Computed values

compound & symmetry & case & theory & remark & result \\
\hline
strontium metaniobate & P2_1/c & fluorine substituting for oxygen, site 4e at 0.25 0.14 0.37 & r2SCAN with HSE06 band edges & further charges may be stable & ZPL position for hole capture by a center of charge 0 4.08 eV; reorganisation energy λ for hole capture by a centre of charge 0 0.54 eV; avg. phonon energy (h⁺ capture at q = 0) 80 meV; S (Huang–Rhys, lower bound) for h⁺ capture at q = 0 6.7; classical barrier for nonradiative hole capture in charge state 0 5.80 eV; vertical emission energy for radiative hole capture by the 0 state 3.54 eV \\
MgTe & F-43m & Fe on Mg's site & r2SCAN+rVV10 with HSE06 band edges & - & ZPL (e⁻ capture at q = +1) 2.46 eV; structural relaxation energy after a defect of charge +1 captures an electron 0.27 eV; avg. phonon energy (e⁻ capture at q = +1) 28 meV; lower bound on the HR factor for electron capture at charge +1 9.6; classical barrier for nonradiative electron capture in the +1 charge state 4.44 eV; emission peak energy for radiative electron capture in charge state +1 2.19 eV \\
GaLiK2F6 & Fm-3m & oxygen substituting for fluorine & r2SCAN with HSE06 band edges & - & ZPL position for hole capture by a center of charge -1 4.59 eV; reorganisation energy λ for hole capture by a centre of charge -1 1.72 eV; avg. phonon energy (h⁺ capture at q = -1) 54 meV; S (Huang–Rhys, lower bound) for h⁺ capture at q = -1 31.8; classical barrier for nonradiative hole capture in charge state -1 1.20 eV; vertical emission energy for radiative hole capture by the -1 state 2.88 eV \\
wurtz-stannite MgCu2SiS4 & - & nitrogen substituting for sulfur, site 2a at 0 0.7 0.34 & r2SCAN with HSE06 band edges & further charges may be stable & ZPL (e⁻ capture at q = 0) 2.30 eV; structural relaxation energy after a defect of charge 0 captures an electron 0.21 eV; avg. phonon energy (e⁻ capture at q = 0) 55 meV; classical barrier for nonradiative electron capture in the 0 charge state 5.17 eV; emission peak energy for radiative electron capture in charge state 0 2.09 eV; PL band width W(300 K) for electron capture by the 0 state 0.29 eV \\
AlGeP & P3m1 & phosphorus vacancy defect, site 1c at 2/3 1/3 0.41 & r2SCAN with HSE06 band edges & - & ZPL position for hole capture by a center of charge -1 0.70 eV; reorganisation energy λ for hole capture by a centre of charge -1 0.39 eV; avg. phonon energy (h⁺ capture at q = -1) 22 meV; S (Huang–Rhys, lower bound) for h⁺ capture at q = -1 18.1; classical barrier for nonradiative hole capture in charge state -1 0.06 eV \\
SnGa2MgAs4 & I-42m & oxygen substituting for arsenic & r2SCAN+rVV10 with HSE06 band edges & - & ZPL (e⁻ capture at q = 0) 0.73 eV; structural relaxation energy after a defect of charge 0 captures an electron 0.44 eV; avg. phonon energy (e⁻ capture at q = 0) 22 meV; lower bound on the HR factor for electron capture at charge 0 20.4; classical barrier for nonradiative electron capture in the 0 charge state 0.05 eV \\
Bi4Ge3O12 & I-43d & Bi on Ge's site & r2SCAN with HSE06 band edges & - & ZPL position for hole capture by a center of charge -3 3.22 eV; reorganisation energy λ for hole capture by a centre of charge -3 0.92 eV; avg. phonon energy (h⁺ capture at q = -3) 41 meV; classical barrier for nonradiative hole capture in charge state -3 1.44 eV; vertical emission energy for radiative hole capture by the -3 state 2.30 eV; emission FWHM at 300 K for hole capture in charge state -3 0.56 eV \\
Pb4Zr3TiO12 & Cm & O vacancy, site 2a at 0.2 0 0.1 & r2SCAN with HSE06 band edges & further charges may be stable; The perfect crystal gains by a distortion that a defect or a carrier set off in another calculation, so it is probably unstable at 0 K, and these numbers are for the undistorted form & ZPL position for hole capture by a center of charge 0 2.70 eV; reorganisation energy λ for hole capture by a centre of charge 0 0.69 eV; avg. phonon energy (h⁺ capture at q = 0) 47 meV; S (Huang–Rhys, lower bound) for h⁺ capture at q = 0 14.7; classical barrier for nonradiative hole capture in charge state 0 1.45 eV; vertical emission energy for radiative hole capture by the 0 state 2.01 eV \\
α-trisilicon tetranitride & - & manganese substituting for silicon, site 6c at 0.08 0.51 0 & HSE06 & further charges may be stable & ZPL position for hole capture by a center of charge -2 3.29 eV; reorganisation energy λ for hole capture by a centre of charge -2 0.86 eV; avg. phonon energy (h⁺ capture at q = -2) 95 meV; S (Huang–Rhys, lower bound) for h⁺ capture at q = -2 9.1; classical barrier for nonradiative hole capture in charge state -2 1.73 eV; vertical emission energy for radiative hole capture by the -2 state 2.43 eV \\
wolframite-type magnesium wolframate & P2/c & cerium substituting for magnesium & r2SCAN with HSE06 band edges & further charges may be stable & ZPL position for hole capture by a center of charge +1 2.95 eV; reorganisation energy λ for hole capture by a centre of charge +1 0.73 eV; avg. phonon energy (h⁺ capture at q = +1) 84 meV; S (Huang–Rhys, lower bound) for h⁺ capture at q = +1 8.7; classical barrier for nonradiative hole capture in charge state +1 1.68 eV; vertical emission energy for radiative hole capture by the +1 state 2.21 eV \\
Al4BaO7 & Pmn2_1 & titanium substituting for aluminum, site 4b at 0.12 0.68 0.48 & r2SCAN with HSE06 band edges & - & ZPL position for hole capture by a center of charge 0 4.93 eV; reorganisation energy λ for hole capture by a centre of charge 0 1.50 eV; avg. phonon energy (h⁺ capture at q = 0) 79 meV; S (Huang–Rhys, lower bound) for h⁺ capture at q = 0 19.1; vertical emission energy for radiative hole capture by the 0 state 3.43 eV \\
Ca3(BO3)2 & R-3c & Si on B's site & r2SCAN with HSE06 band edges & - & ZPL position for hole capture by a center of charge 0 3.43 eV; reorganisation energy λ for hole capture by a centre of charge 0 1.67 eV; avg. phonon energy (h⁺ capture at q = 0) 70 meV; S (Huang–Rhys, lower bound) for h⁺ capture at q = 0 24.1; classical barrier for nonradiative hole capture in charge state 0 0.46 eV; vertical emission energy for radiative hole capture by the 0 state 1.76 eV \\
CuSrSbOSe2 & P2_1/m & vanadium substituting for copper & r2SCAN with HSE06 band edges & further charges may be stable & ZPL position for hole capture by a center of charge +1 1.13 eV; reorganisation energy λ for hole capture by a centre of charge +1 0.46 eV; avg. phonon energy (h⁺ capture at q = +1) 21 meV; S (Huang–Rhys, lower bound) for h⁺ capture at q = +1 22.0; classical barrier for nonradiative hole capture in charge state +1 0.24 eV; vertical emission energy for radiative hole capture by the +1 state 0.67 eV \\
aluminum orthovanadate & P-1 & vanadium vacancy defect, site 2i at 0.0 0.5 0.76 & r2SCAN with HSE06 band edges & further charges may be stable & ZPL position for hole capture by a center of charge 0 2.42 eV; reorganisation energy λ for hole capture by a centre of charge 0 2.05 eV \\
ZnAsF5 & C2/c & zinc self-interstitial & r2SCAN with HSE06 band edges & further charges may be stable; From another starting structure this defect rearranged the whole cell, so a lower form exists, its energies are upper limits, and its levels may be wrong & ZPL position for hole capture by a center of charge 0 3.41 eV; reorganisation energy λ for hole capture by a centre of charge 0 2.12 eV; avg. phonon energy (h⁺ capture at q = 0) 35 meV; vertical emission energy for radiative hole capture by the 0 state 1.29 eV; emission FWHM at 300 K for hole capture in charge state 0 0.84 eV \\
bulk Janus 2H-molybdenum sulfoselenide & - & fluorine substituting for selenium & r2SCAN+rVV10 with HSE06 band edges & - & ZPL (e⁻ capture at q = +1) 0.82 eV; structural relaxation energy after a defect of charge +1 captures an electron 0.31 eV; avg. phonon energy (e⁻ capture at q = +1) 27 meV; lower bound on the HR factor for electron capture at charge +1 11.4; classical barrier for nonradiative electron capture in the +1 charge state 0.21 eV; emission peak energy for radiative electron capture in charge state +1 0.51 eV \\